DFT results

Compound, Symmetry, Case, Theory, Remark, Surface energy [J/m²]
TiAs (titanium arsenide), "P63/mmc, no. 194", (10-12) facet, PBEsol, -, 1.50
(10-11) Ta2Ni3Si surface, "P63/mmc, no. 194", -, r2SCAN, -, 2.77
(110) Cr3Si4 surface, "I4/mmm, no. 139", 10.7 Å thin film, LDA, doubtful: it includes the strain energy of another functional's geometry, 2.13
(102) Tl2In2Se3 surface, "P21/c, no. 14", -, r2SCAN+rVV10, -, 0.50
(10-12) Gd3Ni7B2 surface, "P63/mmc, no. 194", -, r2SCAN, -, 1.77
(110) KSrBP2O8 surface, "Cc, no. 9", -, r2SCAN, may be polar, 0.82
(100) AsPO5 surface, "C2/c, no. 15", -, r2SCAN+rVV10, -, 1.08
(0001) KMn2FeO6 surface, "P-31m, no. 162", -, r2SCAN+U, -, 0.32
(001) MgTeO4 surface, "P2/c, no. 13", terminated by O over O and MgTe, r2SCAN, -, 1.46
Pd7Au, Fm-3m, (110) surface, r2SCAN, -, 1.71
(110) IrNiCuAl surface, "F-43m, no. 216", 4.1 Å thin film, HISS, doubtful: it includes the strain energy of another functional's geometry, 2.18
Sr2AgAsTe, P63/mmc, (20-21) surface, r2SCAN+rVV10, may be polar, 0.83
(20-21) Ba2RuGe3 surface, "P-62m, no. 189", -, r2SCAN, perhaps lowered by a distortion, 0.43
(133) Ta3WNi2 surface, "Fmm2, no. 42", ISPIN = 1, r2SCAN, -, 3.18
TaNb2Si2, P4/mbm, "(100) surface, 10.0 Å film", MS-B86bl, doubtful: it includes the strain energy of another functional's geometry, 2.53
(010) Si2NCl5 surface, "P21/c, no. 14", terminated by Cl over Cl and Cl, r2SCAN+rVV10, -, 0.08